Q: What does SevenNet-0 (machine-learned potential) give for TaLaSrBaO6 [Cm]?
A: The volume of the unit cell (20 atoms) is 321.0 Å³.

Q: What does r2SCAN meta-GGA give for LaLuAl2O6 (lanthanum lutetium aluminum oxide) [P4/mmm]?
A: The unit-cell volume (Z = 1) is 103.1 Å³.

Q: What does OFR2 give for L12 MnPt3 [Pm-3m]?
A: The volume of the conventional unit cell is 58.64 Å³ and the number of formula units Z is 1.

Task: estimate the GGA-PBEsol result for La2FeO4 (lanthanum iron oxide) [I4/mmm].
Answer: unit cell volume (14 atoms) 182.1 Å³